First-principles data

We ran DFT-r2SCAN on MgPt2 (Pnma) and found that its unscreened Drude ħω_p is 3.71 eV, its smallest eigenvalue of the unscreened plasma frequency tensor is 3.55 eV, its −Re(ε)/Im(ε) at a wavelength of 633 nm is 0.47, its solar absorptance of an opaque sample is 35 %, its luminous transmittance T_lum for a 10 nm thin film is 20 % and its spectral width of the hyperbolic regime is 0.00 eV.

We ran DFT-r2SCAN on Ni2Hf6S (C2/m) and found that its unscreened Drude ħω_p is 2.89 eV, its smallest eigenvalue of the unscreened plasma frequency tensor is 2.10 eV, its lowest volume plasmon energy Ep is 18.74 eV, its solar absorptance of an opaque sample is 45 %, its luminous transmittance T_lum for a 10 nm thin film is 25 % and its spectral width of the hyperbolic regime is 0.00 eV.

When SnInCu4Mn2 (R-3m) is calculated with DFT-r2SCAN, the unscreened Drude ħω_p is 6.53 eV, the smallest eigenvalue of the unscreened plasma frequency tensor is 6.40 eV, the lowest volume plasmon energy Ep is 13.45 eV, the −Re(ε)/Im(ε) at a wavelength of 633 nm is 0.08, the solar absorptance of an opaque sample is 40 % and the luminous transmittance T_lum for a 10 nm thin film is 31 %.

We ran DFT-r2SCAN on LaCa2Ba (R3m) and found that its unscreened Drude ħω_p is 1.26 eV, its smallest eigenvalue of the unscreened plasma frequency tensor is 0.68 eV, its lowest volume plasmon energy Ep is 8.50 eV, its −Re(ε)/Im(ε) at a wavelength of 633 nm is 0.45, its solar absorptance of an opaque sample is 42 % and its luminous transmittance T_lum for a 10 nm thin film is 36 %.